Calculated properties

We ran r2SCAN meta-GGA on BaRhSbO₆ (P312) and found that its total spin moment per formula unit is 0.00 μB. We ran r2SCAN meta-GGA on BaSrZnTeO6 (F-43m) and found that its total spin moment is 0.00 μB per formula unit. We ran r2SCAN meta-GGA on NiPt3 (I4/mmm) and found that its total spin moment per formula unit is 2.1 μB. We ran r²SCAN+rVV10 on NbSbO₅ (C2/c) and found that its magnetic moment is 0.00 μB per formula unit. When platinum(II,IV) oxide (Pm-3n) is calculated with r2SCAN meta-GGA, the magnetic moment is 0.00 μB per formula unit. When NiNb₄S₈ (P6₃/mmc) is calculated with r2SCAN meta-GGA, the net moment is 1.70 μB/formula unit. When Ti₅Pt₆Cu (Immm) is calculated with r2SCAN meta-GGA, the magnetic moment is 0.00 μB per formula unit. We ran DFT (PBEsol) on MnFe₂In₃ (Cmmm) and found that its total magnetic moment is 0.00 μB per formula unit. We ran r2SCAN meta-GGA on NiAuSn₂ (P-3m1) and found that its total spin moment is 0.00 μB per formula unit. We ran r2SCAN meta-GGA on HfPd₂Pt₆ (Immm) and found that its net magnetic moment is 0.00 μB/formula unit. We ran DFT (PBE) on Li₂Pd₃Ni₃ (Pbam) (remark: another spin order may be lower) and found that its total spin moment is 2.05 μB/formula unit. When Pd₅Ga₄O₁₆ (C2/m) is calculated with r2SCAN meta-GGA, the magnetic moment per formula unit is 0.00 μB. When TiRuGe (Ima2) is calculated with r2SCAN meta-GGA, the total magnetic moment is 0.00 μB per formula unit. When zirconium dibromide (P-3m1) is calculated with DFT (PBE), the total magnetic moment is 0.00 μB per formula unit. We ran r²SCAN+U on AgPb2Mg2V3O12 (I41/acd) and found that its net magnetic moment is 0.00 μB per formula unit. When Zr₃O₄ (I-4m2) is calculated with r2SCAN meta-GGA, the total magnetic moment is 0.00 μB per formula unit.